* Fe4P2O11 (space group P-1): PBEsol (remark: not the ground state) unit cell volume 177.8 Å³, number of formula units Z 1, volume per atom 10.46 Å³
* Ir4Rh4Zn4Al3In (space group P-42m): r2SCAN unit cell volume 220.4 Å³, number of formula units Z 1, volume per atom 13.77 Å³